Q: What does r²SCAN give for Zn2SSe [Pmc21]?
A: The unit cell volume is 169.0 Å³ and the number of atoms in the cell is 8.

Q: What does MS-PBEl give for hexagonal LaAu3Al2 [P6/mmm, #191]?
A: The unit-cell volume (6 atoms) is 118.8 Å³.

Q: What does PET-OMat-S (machine-learned potential) give for CsCl-type RuAl?
A: The cell volume (2 atoms) is 27.14 Å³.

Task: estimate the MACE-MPA-0 (machine-learned potential) result for monoclinic Zr5VN6 [C2/m, #12].
Answer: unit cell volume (24 atoms) 283.1 Å³

Task: estimate the r²SCAN result for orthorhombic MgZnTe2 [Pna21, #33].
Answer: unit-cell volume 498.7 Å³, number of formula units Z 4 and volume per atom 31.17 Å³

Q: What does r²SCAN give for EuZnGe [P63/mmc]?
A: The unit cell volume is 136.4 Å³ and the number of formula units Z is 2.

Task: estimate the LDA result for L12 Ni3Fe [Pm-3m].
Answer: conventional cell volume 41.03 Å³ and number of formula units Z 1

Task: estimate the r²SCAN result for trigonal BaCoO2 [P3121, #152].
Answer: cell volume 198.6 Å³, number of atoms in the cell 12 and volume per atom 16.55 Å³

Task: estimate the PET-OMAD-S (machine-learned potential) result for monoclinic HfZr3S8 [C2/m, #12].
Answer: unit-cell volume (24 atoms) 443.1 Å³ and volume per atom 18.46 Å³

Task: estimate the r²SCAN result for tetragonal Y4SiBi2Br [I4/mmm, #139].
Answer: cell volume (16 atoms) 464.3 Å³

Q: What does PBE+U give for monoclinic Na6Li2Ni5O10 [Cm, #8]?
A: The volume of the conventional unit cell (46 atoms) is 575.5 Å³.

Q: What does PET-MAD-S 1.6 (machine-learned potential) give for V2Ag [Fmmm]?
A: The unit cell volume (12 atoms) is 176.5 Å³ and the volume per atom is 14.71 Å³.

Q: What does HSEsol give for α-CaSiN2?
A: The volume of the conventional unit cell (Z = 16) is 757.1 Å³.

Q: What does GGA-PBEsol give for tetragonal RhPt3Zn4 [P4/mmm, #123]?
A: The unit cell volume is 109.4 Å³ and the number of formula units Z is 1.

Q: What does revPBE give for trigonal AgNiAl3 [P3m1, #156]?
A: The unit cell volume is 80.92 Å³ and the number of atoms in the cell is 5.

Task: estimate the GGA-PBE result for rhombohedral Ba4ZnCdSn2 [R-3m, #166].
Answer: cell volume (hexagonal axes) 903.6 Å³, number of atoms in the cell 24 and volume per atom 37.65 Å³

Task: estimate the r²SCAN result for orthorhombic TbRhGe [Pnma, #62].
Answer: unit cell volume 225.0 Å³, number of atoms in the cell 12 and volume per atom 18.75 Å³

Task: estimate the r2SCAN+rVV10 result for tetragonal Ti2MoNi [P4/mmm, #123].
Answer: conventional cell volume (4 atoms) 57.79 Å³ and volume per atom 14.45 Å³

Task: estimate the r2SCAN+rVV10 result for La4GeAsN [Cmcm].
Answer: unit cell volume (Z = 4) 756.6 Å³

Task: estimate the r2SCAN+U result for monoclinic Ti10O13 [C2/m, #12].
Answer: cell volume V 494.5 Å³ and number of atoms in the cell 46

Q: What does PET-OMAD-S (machine-learned potential) give for cubic AgSe [Fm-3m, #225]?
A: The unit cell volume (8 atoms) is 156.3 Å³.

Q: What does r²SCAN give for rhombohedral K6OI4 [R-3c, #167]?
A: The volume of the unit cell (hexagonal axes, Z = 6) is 2550 Å³.

Task: estimate the PET-MAD-S 1.6 (machine-learned potential) result for Ta6FeAlGa [P-6].
Answer: unit-cell volume (9 atoms) 148.5 Å³

Q: What does PET-OMAD-S (machine-learned potential) give for tetragonal Hf2Rh3Zn3 [P4mm, #99]?
A: The unit cell volume (Z = 1) is 122.5 Å³.

Task: estimate the sX-LDA result for tetragonal K2PdH2 [I4/mmm, #139].
Answer: cell volume (Z = 2) 192.1 Å³

Task: estimate the GGA-PBEsol result for CrIrAl2 [Fm-3m].
Answer: unit cell volume 214.7 Å³ and number of formula units Z 4

Q: What does HSE give for orthorhombic TaSi2CGe2 [Imm2, #44]?
A: The volume of the unit cell is 212.3 Å³, the number of formula units Z is 2 and the volume per atom is 17.70 Å³.

Q: What does r²SCAN give for orthorhombic TaIrAl [Imma, #74]?
A: The unit cell volume is 183.3 Å³ and the number of atoms in the cell is 12.

Task: estimate the r²SCAN result for tetragonal CsHg4P2As [P4/mmm, #123].
Answer: volume of the conventional unit cell 219.7 Å³, number of atoms in the cell 8 and volume per atom 27.46 Å³

Q: What does r2SCAN+D3(BJ) give for monoclinic InSbS3 [C2/m, #12]?
A: The unit cell volume is 486.5 Å³ and the number of atoms in the cell is 20.

Q: What does PET-OMAD-S (machine-learned potential) give for Y3Ga2PbGe [Cm]?
A: The unit-cell volume is 323.4 Å³ and the number of formula units Z is 2.

Task: estimate the SevenNet-0 (machine-learned potential) result for rhombohedral Au3AsS3 [R3c, #161].
Answer: unit-cell volume (hexagonal axes, Z = 6) 1008 Å³